Crystal  Symmetry  System  Theory  Remark  Result  experiment
indium arsenide (110) with a tantalum arsenide (101) overlayer  -  -  r2SCAN+rVV10  -  shortest distance across the interface 2.61 Å; interface dipole potential 0.24 eV  -
BaB4Se7  Pmn21  at 600 K  DFT-r2SCAN  -  lattice thermal conductivity along the a axis 1.5 W m-1 K-1; lattice thermal conductivity along the b axis 2.0 W m-1 K-1; c-axis lattice thermal conductivity 2.1 W m-1 K-1  -
Cu<sub>5</sub>HfZn<sub>7</sub>  No. 44  -  DFT-r2SCAN  -  N_5d(E<sub>F</sub>) of Hf in states/(eV·Hf atom) 1.77; N_3d(E<sub>F</sub>) of Cu in states/(eV·Cu atom) 0.12; N_3d(E<sub>F</sub>) of Zn in states/(eV·Zn atom) 0.011  -
GaPt<sub>6</sub>Zn<sub>5</sub>  No. 71  -  DFT-r2SCAN  -  abs. cross section per particle volume (small sphere in water, 400–700 nm) 20 μm²/μm³; abs. cross section per particle volume (small sphere in water, 700–1350 nm) 5.9 μm²/μm³  -
magnesium bromide (0001) deposited on sodium yttrium sulfide (0001)  -  -  r2SCAN+rVV10 with HSE06 band edges  -  ΔE<sub>v</sub> (MgBr<sub>2</sub> relative to NaYS<sub>2</sub>) -3.88 eV; ΔE<sub>c</sub> (MgBr<sub>2</sub> relative to NaYS<sub>2</sub>) -1.60 eV  -
beta-GaS  P63/mmc  (0001) surface  r2SCAN+rVV10  -  surface semi-local DFT ionization potential (IP) 5.85 eV; surface EA (semi-local DFT) 4.01 eV  GaS (P63/mmc): surface ionisation energy 6.5 eV
Al<sub>2</sub>B<sub>8</sub>Ba<sub>4</sub>Cl<sub>3</sub>NaO<sub>18</sub>  No. 102  -  DFT-r2SCAN  -  bulk modulus K 62 GPa  -
zirconium ditelluride (0001) with an indium(101) overlayer  -  -  r2SCAN+rVV10  -  work of separation 0.540 J m⁻²; shortest distance across the interface 3.14 Å; junction contact potential -1.02 eV  -
Cr<sub>4</sub>MoV<sub>3</sub>  No. 47  -  DFT-r2SCAN  -  logarithmic derivative of the magnetic moment with respect to volume 4.60; K 149 GPa  -
Pmmn Ag3Sn(001) on P4/nmm BaHCl(001)  -  -  r2SCAN+rVV10 with HSE06 band edges  this method failed a lab check: a barrier's change between two metals on one substrate  n-SBH 2.28 eV; p-SBH 2.16 eV  -
beta-chromium phosphate  No. 63  -  DFT-HSE06  -  electronic contribution to the dielectric constant 3.50; index of refraction (n) 1.87; Δn 0.053; normal-incidence reflectance below the band gap 0.092; optical polarizability 6.74 Å³ per formula unit  -
CeLiOSb  No. 129  -  DFT-HSE06  -  magnitude of the largest Ce magnetic moment within atomic spheres 0.82 μ_B  -